First-principles data

SiC (P63/mmc) by DFT (LDA) → unit-cell volume 32.44 Å³, number of atoms in the cell 4
AuCs2CuSe2 (C2/m, #12) by r2SCAN+D4 → unit-cell volume 451.1 Å³, number of formula units Z 2
Si (Cmcm) by optB88-vdW → unit-cell volume 68.02 Å³, number of atoms in the cell 4, volume per atom 17.01 Å³
Y2ScPd (Pnma) by DFT-r2SCAN → unit-cell volume (16 atoms) 417.4 Å³
Ni2Si (I4/mmm, #139) by DFT-r2SCAN → unit-cell volume (6 atoms) 72.90 Å³
BrCdI (P3m1, #156) by DFT-PBE → unit-cell volume 114.6 Å³, number of atoms in the cell 3
NRuW (Imma, #74) by DFT-PBEsol → unit-cell volume 138.3 Å³, number of atoms in the cell 12
PbSeSn4Te4 (R3m, #160) by SevenNet-0 (machine-learned potential) → unit-cell volume (hexagonal axes) 971.1 Å³, number of formula units Z 3
Li2Os2Rh3Ti4 (I4/mmm, #139) by r2SCAN+rVV10 → unit-cell volume 316.6 Å³, number of formula units Z 2
Ba3Cs2O14P4 (P2_12_12_1, #19) by HSE06+D3 → unit-cell volume (Z = 4) 1583 Å³
BaCu2EuGa4 (Amm2, #38) by DFT-r2SCAN → unit-cell volume 343.3 Å³, number of atoms in the cell 16
B2 AlRu by optB88-vdW → unit-cell volume (2 atoms) 27.06 Å³
1T-Te2Ti (P-3m1, #164) by PBE+D3(BJ) → unit-cell volume 74.86 Å³, number of formula units Z 1, volume per atom 24.95 Å³
HgK2Se4Sn (I-42m, #121) by r2SCAN+rVV10 → unit-cell volume (16 atoms) 448.5 Å³
orthorhombic ZnGeN2 (Pna21) by DFT-r2SCAN → unit-cell volume 182.4 Å³, number of formula units Z 4
Co3Fe2Pt3 (P-4m2, #115) by SevenNet-l3i5 (machine-learned potential) → unit-cell volume (Z = 1) 102.9 Å³
Co4Mg3V (R-3m, #166) by DFT-r2SCAN → unit-cell volume (hexagonal axes) 301.9 Å³, number of atoms in the cell 24
Cd2CuGaSe4 (Pmn2_1, #31) by DFT-r2SCAN → unit-cell volume (Z = 2) 402.6 Å³
Hg2OSeTl4 (P2/m, #10) by SG4 → unit-cell volume 217.4 Å³, number of formula units Z 1, volume per atom 27.17 Å³
CuMg4Si (I422, #97) by HSE12 → unit-cell volume (Z = 2) 224.2 Å³
IrPdSi4Ti2 (Pm, #6) by PET-OMat-S (machine-learned potential) → unit-cell volume 117.3 Å³, number of formula units Z 1
Ge2Sb2Te5 (Cm, #8) by DFT-r2SCAN → unit-cell volume (18 atoms) 573.2 Å³
Cu7Pd2 (P-31m, #162) by DFT-r2SCAN → unit-cell volume (Z = 1) 111.2 Å³, volume per atom 12.35 Å³
Al2IrLa (Cmcm, #63) by DFT-r2SCAN → unit-cell volume (16 atoms) 334.9 Å³, volume per atom 20.93 Å³